compound & symmetry & theory & Drude plasma energy ħΩ_p [eV] & rms band velocity at the Fermi level [×10⁵ m/s] & figure of merit ρ$_{0λ}$ [×10⁻¹⁶ Ω m²] & min. plasma freq. [eV] & ħω_p (max) [eV] & resistivity–mean free path product along the best axis [×10⁻¹⁶ Ω m²] \\
\hline
LaAgZn & Pnma & DFT-r2SCAN & 3.24 & 3.97 & 20.7 & 2.72 & 3.55 & 18.5 \\
PrPd2Si (praseodymium palladium silicide) & Pnma & DFT-r2SCAN & 2.35 & 3.12 & 29.7 & 1.70 & 2.62 & 23.9 \\
Y$_3$Au & #63 & DFT-r2SCAN & 2.21 & 2.51 & 29.0 & 1.51 & 3.02 & 17.0 \\
EuRhIn$_2$ & #63 & DFT-r2SCAN & 3.61 & 4.07 & 17.5 & 2.83 & 4.16 & 12.5 \\